We ran GGA-PBE on orthorhombic HInO₂ (Pmn2₁, #31) and found that its unit cell volume (Z = 2) is 83.46 Å³.
We ran AM05 on orthorhombic Sn₂ZrGeO₈ (Pmm2, #25) and found that its unit cell volume (12 atoms) is 132.0 Å³ and its volume per atom is 11.00 Å³.
We ran r²SCAN on triclinic ZnGa₃ON₃ (P1, #1) and found that its unit-cell volume (32 atoms) is 368.0 Å³ and its volume per atom is 11.50 Å³.
We ran PET-MAD-S 1.6 (machine-learned potential) on monoclinic Cd₂Zn₂STe₂Se (Pm, #6) and found that its volume of the conventional unit cell (8 atoms) is 221.8 Å³ and its volume per atom is 27.73 Å³.
We ran r²SCAN on hP12-WB2 (P63/mmc) and found that its unit-cell volume is 109.6 Å³, its number of formula units Z is 4 and its volume per atom is 9.130 Å³.
We ran GGA-PBEsol on SrLa7 (Immm) and found that its cell volume is 578.0 Å³ and its number of atoms in the cell is 16.
When BaSrAu2As2 (Pnnm) is calculated with r2SCAN+rVV10, the unit-cell volume is 308.8 Å³ and the number of formula units Z is 2.
We ran r²SCAN on Ti3Ta3C4N2 (P-3m1) and found that its unit cell volume (12 atoms) is 125.3 Å³.
We ran AM05 on SnGeTe2 (P4/mmm) and found that its unit cell volume is 114.5 Å³ and its number of atoms in the cell is 4.
When trigonal Au₂Cd₃ (P3̄m1, #164) is calculated with HSE, the unit cell volume (5 atoms) is 107.4 Å³.
We ran r²SCAN on monoclinic Tb₂Rh₂Ge (C2/c, #15) and found that its cell volume is 396.0 Å³, its number of atoms in the cell is 20 and its volume per atom is 19.80 Å³.
When tetragonal KAgC₂ (P4/mmm, #123) is calculated with r²SCAN, the unit-cell volume is 95.76 Å³, the number of formula units Z is 1 and the volume per atom is 23.94 Å³.